Simulation summary

crystal	symmetry	functional	spin polarisation of current [%]
Sr8Rh3NbO16	I-42m	r2SCAN	-99
CeFeH<sub>5</sub>	Immm, No. 71	r2SCAN	-82
EuRh(PO<sub>4</sub>)<sub>2</sub>	C2/m, No. 12	r2SCAN	-84
Eu2O2(SO4)	C2/c	r2SCAN	100